Simulation summary

Task: estimate the a learned potential, quasi-harmonic to first order, at constant pressure, without any electrons' part, on a structure that the potential relaxed and DFT didn't result for CaAl2Si6O16 (space group P1).
Answer: molar heat capacity C_p at room temperature using a machine-learning force field 382 J/(mol K)

Q: What does r2SCAN give for tetragonal NiRhPdSn (space group I-4m2, #119)?
A: The hull distance is 55 meV per atom, the cohesion energy is 4.66 eV/atom, the total density of states (TDOS) at E_F is 0.65 per eV per atom, the γ_band is 6.12 mJ/(mol K²), the density is 10.88 g/cc and the spin-orbit-corrected formation energy per atom is -0.289 eV/atom.

Q: What does PBEsol+DMFT give for rhombohedral TaCr₂C₂ (space group R-3m, #166)?
A: The γ is 18.425 mJ/(mol K²).

Q: What does PBEsol+DMFT give for a (110)-oriented film of CrMnAl₂ (thickness of about 10 Å, with substitution of the outermost Al by In)?
A: The γ is 10.704 mJ/(mol K²).

Task: estimate the r2SCAN result for Pd25Ge9 (space group P-3).
Answer: hull distance 15 meV per atom, cohesion energy 4.48 eV/atom, total density of states (TDOS) at E_F 0.38 per eV per atom, γ_band 30.6 mJ/(mol K²) and density 10.88 g/cc

Task: estimate the r2SCAN result for SrPd3B (space group Pm-3m).
Answer: hull distance 111 meV per atom, cohesion energy 4.52 eV/atom, total density of states (TDOS) at E_F 0.77 per eV per atom, γ_band 9.10 mJ/(mol K²) and density 8.38 g/cc

Q: What does PBEsol+DMFT give for Ir4NiCu5 (space group P3m1)?
A: The γ is 25.55 mJ/(mol K²).

Q: What does r2SCAN, harmonic, at constant volume give for orthorhombic Ca₂Pt₈Si (space group Amm2, #38)?
A: The r2SCAN harmonic phonon heat capacity at 298 K is 261 J/(mol K).

Task: estimate the r2SCAN, harmonic, at constant volume result for scheelite-type zirconium orthogermanate (ZrGeO4).
Answer: r2SCAN harmonic phonon heat capacity at 298 K 106.8 J/(mol K)

Q: What does r2SCAN give for cubic Ca₂AuAs (space group Fm-3m, #225)?
A: The 50 K vibrational entropy is 31.6 J/(mol K), the 100 K vibrational entropy is 74.8 J/(mol K), the 200 K vibrational entropy is 134.8 J/(mol K), the 298 K vibrational entropy is 172.4 J/(mol K), the 600 K vibrational entropy is 241.2 J/(mol K) and the 1000 K vibrational entropy is 292.0 J/(mol K).

Task: estimate the r2SCAN result for Nb2NiIr5 (space group Amm2).
Answer: hull distance 25 meV per atom, cohesion energy 7.24 eV/atom, total density of states (TDOS) at E_F 0.51 per eV per atom, γ_band 9.68 mJ/(mol K²), density 17.3 g/cc and spin-orbit-corrected formation energy per atom -0.594 eV/atom

Q: What does r2SCAN give for V9Mn2 (space group C2/m)?
A: The hull distance is 16 meV per atom, the cohesion energy is 4.47 eV/atom, the total density of states (TDOS) at E_F is 1.04 per eV per atom, the γ_band is 27.1 mJ/(mol K²) and the density is 6.81 g/cc.

Task: estimate the PBEsol result for hexagonal titanium(III) nitride (TiN) (space group P6₃/mmc, #194).
Answer: lowest q = 0 optical phonon frequency ν_opt (minus sign if imaginary) 276.1 cm⁻¹, coefficient of linear expansion at room temperature averaged over the three principal axes 4.878 ppm/°C, α_⊥c(300 K) 4.837 ppm/°C, linear expansion coefficient α_∥c at room temperature 4.959 ppm/°C, Grüneisen parameter at room temperature 1.254 and C_p at room temperature 37.10 J/(mol K)
In experiments on TiN (Fm-3m), the linear thermal expansion coefficient is 9.4 10⁻⁶/K (mean), the linear thermal expansion coefficient is 9.35 10⁻⁶/K (298 to 1373 K), the linear thermal expansion coefficient is 9.4 10⁻⁶/K (mean coefficient) and the heat capacity is 8.86 cal/(mol K) (298.15 K, low-temperature calorimetry).

Task: estimate the PBEsol+DMFT result for Ti₂ZnN MAX phase (ε_biax = +1% in the (0001) plane).
Answer: γ 5.060 mJ/(mol K²)

Q: What does r2SCAN, harmonic give for monoclinic Na₂CdSiO₄ (space group Pc, #7)?
A: The r2SCAN-calculated energy of zero-point motion is 68.9 meV per atom and the r2SCAN phonon entropy S_ph(298 K) is 171.2 J/(mol K).

Task: estimate the r2SCAN result for Ca8MgGa2 (space group Immm).
Answer: hull distance 86 meV per atom, cohesion energy 2.35 eV/atom, total density of states (TDOS) at E_F 0.49 per eV per atom, γ_band 12.6 mJ/(mol K²) and density 2.26 g/cc

Q: What does r2SCAN give for Ba4InIr3O12 (space group C2/m)?
A: The hull distance is 0.0 meV per atom, the cohesion energy is 5.25 eV/atom, the total density of states (TDOS) at E_F is 0.29 per eV per atom, the γ_band is 13.4 mJ/(mol K²), the density is 8.34 g/cc and the spin-orbit-corrected formation energy per atom is -1.972 eV/atom.

Q: What does r2SCAN give for V4Pt2CN (space group P-3m1)?
A: The hull distance is 46 meV per atom, the cohesion energy is 6.10 eV/atom, the total density of states (TDOS) at E_F is 0.62 per eV per atom, the γ_band is 11.68 mJ/(mol K²), the density is 11.05 g/cc and the spin-orbit-corrected formation energy per atom is -0.790 eV/atom.

Q: What does r2SCAN give for Ni2S (space group Cmc21)?
A: The hull distance is 71 meV per atom, the cohesion energy is 4.38 eV/atom, the total density of states (TDOS) at E_F is 0.56 per eV per atom, the γ_band is 3.93 mJ/(mol K²) and the density is 6.40 g/cc.

Q: What does r2SCAN give for trigonal Tc₂H (space group P-3m1, #164)?
A: The hull distance is 0.0 meV per atom, the cohesion energy is 5.04 eV/atom, the total density of states (TDOS) at E_F is 0.52 per eV per atom, the γ_band is 3.66 mJ/(mol K²) and the density is 10.81 g/cc.

Q: What does r2SCAN give for hexagonal CaPt₄Al₆ (space group P-6m2, #187)?
A: The hull distance is 28 meV per atom, the cohesion energy is 5.25 eV/atom, the total density of states (TDOS) at E_F is 0.41 per eV per atom, the γ_band is 10.7 mJ/(mol K²), the density is 8.87 g/cc and the spin-orbit-corrected formation energy per atom is -1.019 eV/atom.

Task: estimate the PBEsol+DMFT result for tetragonal Co₃Pt (space group I4/mmm, #139) ([001] axis strained uniaxially by -3%).
Answer: γ 57.40 mJ/(mol K²)

Task: estimate the r2SCAN result for antiperovskite Y₃TlC.
Answer: hull distance 0.0 meV per atom, cohesion energy 5.05 eV/atom, total density of states (TDOS) at E_F 0.06 per eV per atom, γ_band 0.65 mJ/(mol K²), density 6.78 g/cc and spin-orbit-corrected formation energy per atom -0.658 eV/atom

Q: What does r2SCAN give for monoclinic Cu₃PSe₃S (space group Cm, #8)?
A: The molar heat capacity at constant volume at 50 K is 63.2 J/(mol K), the molar heat capacity at constant volume at 100 K is 123.2 J/(mol K), the molar heat capacity at constant volume at 200 K is 170.4 J/(mol K), the molar heat capacity at constant volume at 298 K is 184.8 J/(mol K), the molar heat capacity at constant volume at 600 K is 196.0 J/(mol K) and the molar heat capacity at constant volume at 1000 K is 198.4 J/(mol K).

Q: What does r2SCAN+rVV10 give for hexagonal Ba₂Mg₂As₂O (space group P6₃/mmc, #194)?
A: The 50 K vibrational entropy is 28.0 J/(mol K), the 100 K vibrational entropy is 81.9 J/(mol K), the 200 K vibrational entropy is 168.7 J/(mol K), the 298 K vibrational entropy is 230.3 J/(mol K), the 600 K vibrational entropy is 345.8 J/(mol K) and the 1000 K vibrational entropy is 434.0 J/(mol K).

Q: What does PBEsol+DMFT give for RhN2 (space group Pnnm) (-0.8% uniaxial strain along [010])?
A: The γ is 5.427 mJ/(mol K²).

Task: estimate the PBEsol+DMFT result for orthorhombic Ti₂VGe₆ (space group C222, #21).
Answer: γ 9.288 mJ/(mol K²)

Task: estimate the r2SCAN result for monoclinic YCuF₅ (space group C2/c, #15).
Answer: 50 K vibrational entropy 16.1 J/(mol K), 100 K vibrational entropy 54.6 J/(mol K), 200 K vibrational entropy 127.4 J/(mol K), 298 K vibrational entropy 183.4 J/(mol K), 600 K vibrational entropy 295.4 J/(mol K) and 1000 K vibrational entropy 382.9 J/(mol K)

Task: estimate the r2SCAN result for tetragonal Ca₂Pd₉Bi (space group P4/mmm, #123).
Answer: hull distance 36 meV per atom, cohesion energy 4.05 eV/atom, total density of states (TDOS) at E_F 0.62 per eV per atom, γ_band 17.5 mJ/(mol K²), density 10.07 g/cc and spin-orbit-corrected formation energy per atom -0.409 eV/atom

Q: What does r2SCAN give for orthorhombic YSc₃Ga₂ (space group Immm, #71)?
A: The hull distance is 93 meV per atom, the cohesion energy is 4.11 eV/atom, the total density of states (TDOS) at E_F is 0.52 per eV per atom, the γ_band is 7.38 mJ/(mol K²) and the density is 4.38 g/cc.

Task: estimate the r2SCAN result for orthorhombic Zr₂Ti (space group Cmcm, #63).
Answer: hull distance 43 meV per atom, cohesion energy 5.31 eV/atom, total density of states (TDOS) at E_F 0.67 per eV per atom, γ_band 4.71 mJ/(mol K²) and density 5.96 g/cc

Q: What does r2SCAN give for trigonal ordered Hf₀.₇₅Zr₀.₂₅V₂ (space group P3m1, #156)?
A: The hull distance is 34 meV per atom, the cohesion energy is 5.15 eV/atom, the total density of states (TDOS) at E_F is 1.30 per eV per atom, the γ_band is 9.21 mJ/(mol K²), the density is 8.56 g/cc and the spin-orbit-corrected formation energy per atom is 0.026 eV/atom.